DFT results

GdFe4Al8 (I4/mmm, tetragonal), (110) face, 2 Fe termination above 2 Al and, on the other side, 2 Al termination above 2 Al and GdFe2 | r²SCAN | avg. surface energy γ_s 1.98 J/m² | mean direction-averaged surface stress (tensile positive) 0.8 N/m
Sr3Ni2Al7 (R-3m, rhombohedral) | r²SCAN | plasma frequency ω_p 4.28 eV | v_F,rms 5.29 ×10⁵ m/s | bulk resistivity × electron mean free path 15.0 ×10⁻¹⁶ Ω m² | smallest intraband plasma frequency 4.07 eV | largest principal value of ω_p 4.38 eV | figure of merit ρλ along the optimal transport axis 14.4 ×10⁻¹⁶ Ω m²
LiCd2AlTe4 (I-4) | r²SCAN+rVV10 | electron effective mass m* 0.18 m0
AlBAs2 (P-4m2, tetragonal) | GGA-PBEsol | lowest ω_opt(Γ) (< 0 if imaginary) 70.12 cm-1
BeHCl (Cmc21) | r²SCAN+rVV10 | electron effective mass m* 0.90 m0
ZnMnCr4Se8 (F-43m, cubic), evaluated at temperature T = 300 K | r²SCAN | κ_L 11 W/mK | phonon thermal conductivity of the isotopically pure crystal 11 W/mK | phonon thermal conductivity κ_ph in grains of size 100 nm 4.8 W/mK | lattice thermal diffusivity α_L 6.0 mm²/s | C_V 1.82 MJ/(m³ K) | heat-capacity-weighted anharmonic phonon linewidth as a percentage of frequency 0.64
La2NiRhSi4 (Amm2, orthorhombic) | r²SCAN | Ni local moment 0.47 μB | Rh local moment 0.28 μB
Y2Rh4AlGe3 (P-4m2, tetragonal) | r²SCAN | DOS at E_F 0.74 per eV per atom
KGaF3 (P-1, triclinic) | GGA-PBEsol | static dielectric constant ε_0 6.5
iron(III) tantalate (FeTaO4) (Cmm2, orthorhombic) | r²SCAN+U | μ_0M_s 0.29 T
trimolybdenum silicide (100) (Pm-3n) on top of tungsten mononitride (0001) (P-6m2) | r²SCAN+rVV10 | work of separation 5.76 J/m² | shortest interfacial contact distance 2.38 Å | V_CPD -1.22 eV
Ca2Ir2Ga3Al (Cm, monoclinic) | r²SCAN | bare conduction-electron plasma energy E_p 4.74 eV | lowest of the three principal unscreened plasma energies 2.62 eV | energy of the lowest plasmon mode 14.61 eV | plasmonic quality factor −ε_1/ε_2 at 633 nm 0.74 | solar absorptance of an opaque sample 41 % | T_vis of a 10 nm film 40 %
HfTa3W4 (P4/mmm, tetragonal) | PET-OMat-S (machine-learned potential) | lowest ω_opt(Γ) (< 0 if imaginary) 101.2 cm-1
KNi2Te3 (P-3m1, trigonal) | r²SCAN+rVV10 | computed E_g (direct) 0.39 eV | computed band gap with SOC 0.16 eV
Co3NiSb12 (R-3, rhombohedral) | r²SCAN | electric field gradient V_zz at Co -1.81 ×10²¹ V/m² | Co-site field-gradient asymmetry parameter 0.35 | absolute value of the nuclear quadrupole coupling constant of cobalt 18.4 MHz | highest nuclear quadrupole resonance frequency of cobalt 3.90 MHz | electric field gradient V_zz at Ni -1.66 ×10²¹ V/m² | Ni-site field-gradient asymmetry parameter 0.00
Sc4Ru3Ga (R-3m, rhombohedral) | r²SCAN | heat of formation -0.65 eV/atom